Simulation summary

Sn<sub>6</sub>Au<sub>2</sub>AgPd in P2<sub>1</sub>/c
functional: r²SCAN
volume: 23 Å³/atom